compound  symmetry  functional  remark  static dielectric constant
Ba2Ag5YSe5S  Cm  DFT-PBEsol  doubtful  17